{"compound": "Ba₂SSb₂Sc₂", "space_group": "I4/mmm", "method": "r2SCAN+rVV10", "bulk modulus −V(∂P/∂V) [GPa]": 42.0}
{"compound": "P₂Sc₅", "space_group": "P1̄", "method": "r2SCAN meta-GGA", "bulk modulus −V(∂P/∂V) [GPa]": 66.9}